First-principles data

[r2SCAN+rVV10] F6Hg3SnTe2 (P-3m1, No. 164): electron mass (in the ab plane) = 0.47 m_e, electron mass (along c) = 0.71 m_e